First-principles data

According to PET-OMat-S+D3(BJ) (machine-learned potential), SnBr4 (tin tetrabromide) (#215) has a unit cell volume of 185.2 Å³ and a number of formula units Z of 1.
According to r²SCAN, L12 Pt3Pb (#221) has a unit-cell volume of 68.58 Å³ and a number of formula units Z of 1.
According to r²SCAN, Ru6Al5Sn (#65) has a volume of the conventional unit cell (24 atoms) of 331.5 Å³ and a volume per atom of 13.81 Å³.
At the PET-OMAD-S (machine-learned potential) level, Ga2Al2Sb3As (Fmm2) shows a volume of the conventional unit cell of 870.5 Å³ and a number of atoms in the cell of 32.
At the r²SCAN level, LiNbSi2O7·3H2O (#1) shows a volume of the conventional unit cell (40 atoms) of 380.4 Å³.
At the r²SCAN level, Sc4Pt5In (#123) shows a unit cell volume (10 atoms) of 177.4 Å³.
At the r²SCAN level, Ca2EuUN4 (I4/mmm) shows a volume of the conventional unit cell of 242.6 Å³, a number of atoms in the cell of 16 and a volume per atom of 15.16 Å³.
At the MACE-MPA-0 (machine-learned potential) level, FePdB2 (Pmn21) shows a unit cell volume (Z = 2) of 73.93 Å³.
According to r2SCAN+rVV10, RuTcCl6 (P-31m) has a cell volume of 188.0 Å³ and a number of atoms in the cell of 8.
According to r²SCAN, InVF6 (#225) has a unit cell volume of 514.5 Å³ and a number of atoms in the cell of 32.
According to HSE06, BaNiO2 (#63) has a volume of the unit cell of 252.0 Å³, a number of formula units Z of 4 and a volume per atom of 15.75 Å³.
According to r2SCAN+rVV10, TaRuCoZn (F-43m) has a unit-cell volume of 215.2 Å³, a number of formula units Z of 4 and a volume per atom of 13.45 Å³.
At the PBE level, Au4V2O7 (#164) shows a cell volume V of 187.1 Å³, a number of atoms in the cell of 13 and a volume per atom of 14.39 Å³.
According to r²SCAN, Ni2Sn3 (#167) has a volume of the conventional unit cell (hexagonal axes) of 585.6 Å³ and a number of formula units Z of 6.
According to r2SCAN+U, Cs2MnSiO4 (#36) has a unit cell volume of 615.4 Å³, a number of formula units Z of 4 and a volume per atom of 19.23 Å³.
At the PBEsol level, InCuO (#67) shows a unit cell volume of 204.3 Å³, a number of atoms in the cell of 12 and a volume per atom of 17.02 Å³.
According to PET-OMAD-S (machine-learned potential), CoAgCu2Al6 (#156) has a unit cell volume (10 atoms) of 148.3 Å³.
According to r²SCAN, TaVPt4Ni2 (C222) has a volume of the conventional unit cell (16 atoms) of 225.1 Å³.
At the r²SCAN level, Ca3MnN3 (#176) shows a unit-cell volume (Z = 2) of 222.2 Å³.
According to HSE06, SrAu2GeS2Se2 (#5) (remark: doubtful: it relaxed to a cell whose proportions differ from the given one's by over 8%) has a unit cell volume of 434.2 Å³ and a number of atoms in the cell of 16.
At the r²SCAN level, WFeP2 (P63/mmc) shows a unit cell volume of 107.4 Å³ and a number of atoms in the cell of 8.
According to PBEsol, FeCoNi (#156) has a unit-cell volume of 31.98 Å³ and a number of formula units Z of 1.
According to r2SCAN+U, MgMn2(PO4)2F2 (#2) has a unit cell volume (15 atoms) of 175.1 Å³.
At the r²SCAN level, BaCu4Sb2 (#166) shows a unit cell volume (hexagonal axes, Z = 3) of 431.1 Å³.